IrPd$_2$Zn$_3$Ga$_3$ (P$\bar{6}$2m)
functional: r2SCAN
theoretical band gap with SOC: 0.00 eV